Computed values

formula  symmetry  functional  result
face-centered cubic gold  -  r²SCAN  unit cell volume (4 atoms) 70.30 Å³
ScTa5  P-62m  GGA-PBEsol  unit cell volume 111.6 Å³; number of formula units Z 1
chalcopyrite AgTlSe2  I-42d  r²SCAN  unit cell volume 468.1 Å³; number of formula units Z 4; volume per atom 29.25 Å³
In7As2Bi5  No. 160  r2SCAN+D3(BJ)-ATM  unit cell volume (hexagonal axes, 42 atoms) 1473 Å³; volume per atom 35.06 Å³